Simulation summary

Mn5Si3-type Y$_5$Si$_3$ by BEEF-vdW -> cell volume V (Z = 2) 392.6 Å³
TiV$_2$Mn$_2$ [I4/mmm] by r2SCAN -> unit cell volume (Z = 2) 128.7 Å³
La$_3$CuAl$_3$Si$_2$ [P-62m] by HSE03 -> unit cell volume 198.8 Å³, number of formula units Z 1
KLiO [F-43m] by MACE-MPA-0+D3(BJ) (machine-learned potential) -> volume of the unit cell (Z = 4) 195.5 Å³, volume per atom 16.30 Å³
Li$_4$WO$_5$ [I4] by r2SCAN+U -> cell volume (20 atoms) 176.8 Å³, volume per atom 8.840 Å³
Ti$_2$Rh$_2$Co$_2$ZnAl [P-4m2] by SevenNet-0 (machine-learned potential) -> volume of the conventional unit cell (8 atoms) 108.1 Å³
SiGeO$_4$ [P2$_1$] by SevenNet-l3i5+D3(BJ) (machine-learned potential) -> cell volume 182.5 Å³, number of atoms in the cell 12, volume per atom 15.21 Å³
Mg2SiO4 [Fddd] by r2SCAN -> unit cell volume 583.0 Å³, number of atoms in the cell 56, volume per atom 10.41 Å³
LiCrGe$_2$O$_6$ [C2/c] by PBEsol -> volume of the unit cell (40 atoms) 441.4 Å³
ReOs$_3$Si$_3$P [R3] by r2SCAN -> cell volume (hexagonal axes, Z = 3) 329.5 Å³
TiS$_2$ [R-3m] by r2SCAN+rVV10 -> volume of the unit cell (hexagonal axes) 353.0 Å³, number of formula units Z 6
U2PdC2 [I4/mmm] by LDA -> cell volume V 146.5 Å³, number of atoms in the cell 10